| crystal | symmetry | functional | result |
|---|---|---|---|
| C10H14CuN4O12 | P-1, no. 2 | r2SCAN+rVV10 | electron mass 14° off the a-axis 26 mₑ |
| Sr-åkermanite (Sr2MgSi2O7) | - | r²SCAN | conduction-band effective mass parallel to the ab plane 0.45 mₑ; me*[001] 0.49 mₑ |
| BaTiNb2O8 | C2/m | r²SCAN | effective mass of electrons along the crystallographic b axis 0.85 mₑ; conduction-band effective mass along a 1.7 mₑ; me*[001] 12 mₑ |
| C10H15NO3 | P21 | r2SCAN+rVV10 | me*[001] 2.9 mₑ; effective mass of electrons along the crystallographic b axis 5.5 mₑ; electron effective mass perpendicular to the bc plane 8.3 mₑ |